Calculated properties

Within r²SCAN, CuMgF6 (R-3) is found to have a conduction-band effective mass of 40.00 m_0. Na$_{3}$H$_{2}$F (C2/c) was studied in r²SCAN, where its conduction-band effective mass equals 0.62 m_0. AgPuBr$_{5}$ (C2/c) was studied in r²SCAN+rVV10, where its conduction-band effective mass equals 8.90 m_0. Within r²SCAN, SrGeNb$_{2}$O$_{8}$ (C2/m) (remark: doubtful) is found to have a conduction-band effective mass of 1.90 m_0. K$_{2}$C$_{4}$O$_{2}$S$_{2}$·2H$_{2}$O (P2$_{1}$/c) was studied in r²SCAN+rVV10, where its conduction-band effective mass equals 0.66 m_0. LiBiW$_{2}$O$_{8}$ (I-4) was studied in LDA, where its conduction-band effective mass equals 1.26 m_0. Within r²SCAN+rVV10, Ba$_{2}$GaSiP (P2$_{1}$/m) is found to have a conduction-band effective mass of 0.46 m_0. Within TPSS, Ga3Al2As5 (I-4m2) (+3% uniaxial strain along [100], other dimensions held) is found to have a conduction-band effective mass of 0.05 m_0. stannite Cu$_{2}$BeSnS$_{4}$ was studied in HSE06 with spin-orbit coupling where it matters, over all directions, where its conduction-band effective mass equals 0.27 m_0. Within r²SCAN+U+rVV10, K$_{2}$PbVCl$_{8}$ (P2/m) is found to have a conduction-band effective mass of 4.70 m_0. BeZnSiGeAs$_{4}$ (C2) (C2 order) was studied in PBEsol (remark: doubtful), where its conduction-band effective mass equals 0.36 m_0. CaAg2SnF8 (P2/m) was studied in r²SCAN, where its conduction-band effective mass equals 0.58 m_0. LiAgGa$_{2}$S$_{4}$ (I-42m) was studied in AM05, where its conduction-band effective mass equals 0.24 m_0. Within r²SCAN, RaPtPoO$_{6}$ (P312) is found to have a conduction-band effective mass of 1.20 m_0. Within r²SCAN, Pb$_{2}$Zn$_{2}$SSe$_{3}$ (R3m) is found to have a conduction-band effective mass of 0.74 m_0. GaBr2I (C2/m) was studied in HLE16, where its conduction-band effective mass equals 3.10 m_0.